Calculated properties

* NaTaOCl4 (C2): r²SCAN+rVV10 net magnetic moment per formula unit 0.00 μB
* NH3OF4 (R3): r²SCAN+D4 net magnetic moment per formula unit 0.00 μB
* Bi6MgO4(PO4)4 (P-1): HSE06 hybrid DFT net magnetic moment per formula unit 0.00 μB
* BaSrV2O6 (barium strontium vanadium oxide) (P6_3/mmc): PBE+U net magnetic moment per formula unit 0.00 μB
* Ta-Fe-Rh-Al compound TaFeRhAl (F-43m): r2SCAN meta-GGA net magnetic moment per formula unit 0.00 μB
* YCrNbO7 (yttrium chromium niobium oxide) (P-1): r²SCAN+rVV10 net magnetic moment per formula unit 0.00 μB
* SrPtAs (I41md): r2SCAN meta-GGA net magnetic moment per formula unit 0.00 μB
* AgCuO4 (silver copper oxide) (Imma): DFT (PBE) net magnetic moment per formula unit 0.16 μB
* Sr(BF4)2 (Fm-3m): r²SCAN+rVV10 net magnetic moment per formula unit 0.00 μB
* CrUS3 (chromium uranium sulfide) (Pnma): r2SCAN meta-GGA net magnetic moment per formula unit 6.0 μB
* Er3Pd2ZnAl3 (P-62m): DFT (PBE) (remark: 4f moments left out) net magnetic moment per formula unit 0.00 μB
* CrSi2 (chromium silicide) (Fm-3m): DFT (PBEsol) (remark: another spin order may be lower) net magnetic moment per formula unit 2.57 μB
* Hf4Ir4Co2Ni2Al3Ga (Fmm2): r2SCAN meta-GGA (remark: another spin order may be lower) net magnetic moment per formula unit 2.88 μB
* LuAgOSe (P4/nmm): r²SCAN+rVV10 net magnetic moment per formula unit 0.00 μB
* orthorhombic SiS2 (Ibam): r2SCAN meta-GGA net magnetic moment per formula unit 0.00 μB
* WMo(BO3)2 (R-3): r²SCAN+U net magnetic moment per formula unit 0.00 μB
* Sc-Co-Rh-Pt compound Sc3CoRh2Pt6 (C2/m): r2SCAN meta-GGA (remark: another spin order may be lower) net magnetic moment per formula unit 2.78 μB
* Tl4SrV2O8 (thallium strontium vanadium oxide) (R-3m): r²SCAN+rVV10 net magnetic moment per formula unit 0.00 μB
* Sc3GeN2 (P6_3/mmc): r2SCAN meta-GGA net magnetic moment per formula unit 0.00 μB
* Zn2TeS (R3m): r2SCAN meta-GGA net magnetic moment per formula unit 0.00 μB
* SrEu(CO3)2 (Pm): r2SCAN meta-GGA (remark: the magnetic order is undecided) net magnetic moment per formula unit 7.0 μB
* CsSrMnCrN4 (Pbcm): r2SCAN meta-GGA (remark: the magnetic order is undecided) net magnetic moment per formula unit 0.30 μB
* VSn2S6 (vanadium tin sulfide) (C2/m): MS-PBEl (remark: another spin order may be lower) net magnetic moment per formula unit 1.00 μB
* Ce4O4Se3 (Amm2): r2SCAN meta-GGA net magnetic moment per formula unit 4.0 μB
* BiFeO3 (bismuth iron oxide) (R3c): WC (remark: not the ground state) net magnetic moment per formula unit 3.32 μB
* VNbO4 (vanadium niobium oxide) (Pc): SCAN (remark: another spin order may be lower) net magnetic moment per formula unit 2.00 μB
* TiGa3O6 (R3): vdW-DF-cx (remark: another spin order may be lower) net magnetic moment per formula unit 0.91 μB
* RbLaRu2O6 (rubidium lanthanum ruthenium oxide) (P4/mmm): DFT-LDA net magnetic moment per formula unit 0.00 μB
* Y-Ir compound YIr3 (Pm-3m): r2SCAN meta-GGA net magnetic moment per formula unit 0.00 μB
* Co-Ni-Cu compound CoNi2Cu (P-6m2): DFT (PBE) (remark: another spin order may be lower) net magnetic moment per formula unit 2.87 μB
* Ru-Rh-Ir-Pt compound RuRhIr2Pt2 (P2/m): r2SCAN meta-GGA net magnetic moment per formula unit 0.00 μB
* HfZr4N (P63/mmc): r2SCAN meta-GGA net magnetic moment per formula unit 0.00 μB